First-principles data

With r²SCAN+rVV10, we obtain for C4H4N6O4 (space group No. 14) a unit cell volume of 687.6 Å³ and a number of atoms in the cell of 72.

Calculations on TaCo2Al3 (space group No. 123) with PET-OMat-S (machine-learned potential) yield a unit cell volume (Z = 1) of 79.72 Å³ and a volume per atom of 13.29 Å³.

With r²SCAN+U, we obtain for AgVF6 (space group No. 148) a unit cell volume (hexagonal axes, Z = 3) of 334.3 Å³.

Calculations on half-Heusler ZrPdSn with GGA-PBEsol yield a unit cell volume of 251.3 Å³, a number of atoms in the cell of 12 and a volume per atom of 20.94 Å³.

With SevenNet-0+D3(BJ) (machine-learned potential), we obtain for Sr6GeO8 (space group No. 225) a unit cell volume of 1002 Å³ and a number of atoms in the cell of 60.

With r²SCAN, we obtain for Ta4ReSb4 (space group No. 87) a unit cell volume (18 atoms) of 388.1 Å³ and a volume per atom of 21.56 Å³.

Calculations on ordered GaAs0.5Sb0.5 (space group No. 156) with PET-OMat-S+D3(BJ) (machine-learned potential) yield a unit cell volume (12 atoms) of 310.4 Å³.

With TM, we obtain for WZ InAs a unit cell volume (Z = 2) of 112.4 Å³ and a volume per atom of 28.09 Å³.

With MACE-MPA-0 (machine-learned potential), we obtain for VCo2 (space group No. 227) a unit cell volume (Z = 8) of 280.4 Å³.

With CHGNet 0.3.0 (machine-learned potential), we obtain for Ba2TiRuO6 (space group No. 123) a unit cell volume (Z = 1) of 132.4 Å³.

Calculations on Bi2SiO5 (space group No. 36) with r²SCAN yield a unit cell volume of 446.8 Å³ and a number of formula units Z of 4.

With DFT-LDA, we obtain for Bi2SbTe3 (space group No. 156) a unit cell volume (Z = 2) of 388.8 Å³ and a volume per atom of 32.40 Å³.

With DFT-LDA, we obtain for SiC (space group R-3m) a unit cell volume (hexagonal axes) of 128.2 Å³ and a number of formula units Z of 6.

With MACE-MPA-0+D3(BJ) (machine-learned potential), we obtain for orthorhombic Sb2O3 (space group No. 56) a unit cell volume (20 atoms) of 337.1 Å³.

With SevenNet-l3i5 (machine-learned potential), we obtain for Rb2SF4Br2 (space group I4/mmm) a unit cell volume (Z = 2) of 477.5 Å³ and a volume per atom of 26.53 Å³.

Calculations on Ag (space group No. 139) with EAM (force field) yield a unit cell volume (2 atoms) of 35.16 Å³.

With GGA-PBEsol, we obtain for InAl2P3 (space group No. 119) a unit cell volume (12 atoms) of 263.7 Å³.

Calculations on NaCl-type SnS with DFT-LDA (remark: doubtful: the cell's symmetry or starting geometry may have kept it from a lower structure) yield a unit cell volume (8 atoms) of 184.5 Å³.

With r²SCAN, we obtain for NiWS4 (space group No. 13) a unit cell volume (Z = 2) of 199.2 Å³.

With DFT-LDA, we obtain for zinc-blende GaAs (space group No. 216) a unit cell volume (8 atoms) of 175.9 Å³.

With PW91, we obtain for Sr2SnTiO6 (space group P4/mmm) a unit cell volume of 131.7 Å³, a number of formula units Z of 1 and a volume per atom of 13.17 Å³.

With r²SCAN, we obtain for PbCaSn2O6 (space group I-42m) a unit cell volume of 261.1 Å³ and a number of atoms in the cell of 20.

Calculations on CaAuLi3 (space group No. 107) with MACE-MPA-0 (machine-learned potential) yield a unit cell volume (Z = 2) of 229.6 Å³.

Calculations on CeAu5Cd (space group I-4m2) with r²SCAN yield a unit cell volume of 284.3 Å³ and a number of formula units Z of 2.

Calculations on Hf3Al5 (space group No. 47) with GGA-PBEsol yield a unit cell volume of 140.9 Å³ and a number of formula units Z of 1.

With GGA-PBEsol, we obtain for LaInO3 (space group Imma) a unit cell volume (20 atoms) of 280.3 Å³.

With DFT-LDA, we obtain for CuCoAl2 (space group No. 123) a unit cell volume (Z = 1) of 46.93 Å³.

Calculations on galena (PbS) with PET-MAD-S 1.6 (machine-learned potential) yield a unit cell volume (8 atoms) of 214.2 Å³.

Calculations on LaLi4In (space group Cmmm) with GGA-PBEsol yield a unit cell volume of 261.5 Å³ and a number of formula units Z of 2.

With GFN1-xTB (tight binding), we obtain for Ga4BP5 (space group No. 119) a unit cell volume of 406.4 Å³, a number of formula units Z of 2 and a volume per atom of 20.32 Å³.

With r²SCAN, we obtain for BeMoO4 (space group No. 152) a unit cell volume of 257.0 Å³ and a number of atoms in the cell of 18.

With r²SCAN, we obtain for SrPb3S4 (space group R-3m) a unit cell volume (hexagonal axes) of 647.5 Å³ and a number of formula units Z of 3.